DFT results

At the r2SCAN level, LaAg$_2$ (Cmcm, orthorhombic) shows a Fermi-level density of states of 0.56 per eV per atom.
At the r2SCAN level, Pd$_7$AuGa$_2$ (I4/mmm, tetragonal) shows a Fermi-level density of states of 0.36 per eV per atom.
At the r2SCAN level, Y$_4$NS$_2$ (R$\bar{3}$m, rhombohedral) shows a Fermi-level density of states of 0.27 per eV per atom.
According to r2SCAN, NbRh$_5$Si (P4/mmm, tetragonal) has a Fermi-level density of states of 0.57 per eV per atom.
According to r2SCAN, TiAgSn (P6$_3$/mmc, hexagonal) has a Fermi-level density of states of 0.45 per eV per atom.
According to r2SCAN, Y2Sc2C3 (C2/m) has a Fermi-level density of states of 0.11 per eV per atom.
At the r2SCAN level, VFe$_6$Ge (P4/mmm, tetragonal) shows a Fermi-level density of states of 0.78 per eV per atom.
At the r2SCAN level, Ba$_2$InTiO$_6$ (Fm$\bar{3}$m, cubic) shows a Fermi-level density of states of 0.58 per eV per atom.
According to r2SCAN, CuAuSi (F$\bar{4}$3m, cubic) has a Fermi-level density of states of 0.35 per eV per atom.
At the r2SCAN level, Ti$_3$Ni$_4$P$_4$ (Pm, monoclinic) shows a Fermi-level density of states of 0.24 per eV per atom.
At the r2SCAN level, Zr$_2$CoNi (P$\bar{1}$, triclinic) shows a Fermi-level density of states of 0.85 per eV per atom.
According to r2SCAN, Ti$_4$N$_3$S (P6$_3$/mmc, hexagonal) has a Fermi-level density of states of 0.39 per eV per atom.
At the r2SCAN level, Pd$_5$B (P2$_1$/c, monoclinic) shows a Fermi-level density of states of 0.31 per eV per atom.
According to r2SCAN, CuAl (P4/nmm, tetragonal) has a Fermi-level density of states of 0.22 per eV per atom.
At the r2SCAN level, Sr$_2$CaTaO$_6$ (P2$_1$/c, monoclinic) shows a Fermi-level density of states of 0.42 per eV per atom.
At the r2SCAN level, TiN (P6$_3$/mmc, hexagonal) shows a Fermi-level density of states of 0.48 per eV per atom.
According to r2SCAN, SrLaMg$_2$Rh (P4/mmm, tetragonal) has a Fermi-level density of states of 0.61 per eV per atom.
According to r2SCAN, Dy3Mn3Ga2Si (P-62m) has a Fermi-level density of states of 0.47 per eV per atom.
At the r2SCAN level, La$_{10}$Sn$_3$As$_3$ (P$\bar{6}$2m, hexagonal) shows a Fermi-level density of states of 0.77 per eV per atom.
According to r2SCAN, DyMg$_2$Cu$_9$ (P6$_3$/mmc, hexagonal) has a Fermi-level density of states of 0.37 per eV per atom.
At the r2SCAN level, Mg$_{12}$In$_3$Ga (P4/mmm, tetragonal) shows a Fermi-level density of states of 0.38 per eV per atom.
According to r2SCAN, Fe$_5$Co$_3$ (Im$\bar{3}$m, cubic) has a Fermi-level density of states of 0.24 per eV per atom.
According to r2SCAN+rVV10, rhombohedral Ac2RhCl (actinium rhodium chloride) (R-3m, No. 166) has a Fermi-level density of states of 0.19 per eV per atom.
According to r2SCAN, Nb$_2$MoIr (P4/mmm, tetragonal) has a Fermi-level density of states of 0.74 per eV per atom.